First-principles data

We ran SevenNet-l3i5 (machine-learned potential) on elpasolite Cs2KGaF6 and found that its volume of the conventional unit cell is 767.6 Å³ and its number of atoms in the cell is 40.
When trigonal UZrPN2 [P3m1] is calculated with r2SCAN meta-GGA, the volume of the conventional unit cell is 77.45 Å³, the number of formula units Z is 1 and the volume per atom is 15.49 Å³.
We ran r²SCANh on rhombohedral Ge24PN31 [R3m] and found that its volume of the conventional unit cell (hexagonal axes) is 1687 Å³, its number of atoms in the cell is 168 and its volume per atom is 10.04 Å³.
We ran GGA-PBEsol on cubic TiNi2Cu [Fm-3m] and found that its volume of the conventional unit cell is 188.0 Å³ and its number of atoms in the cell is 16.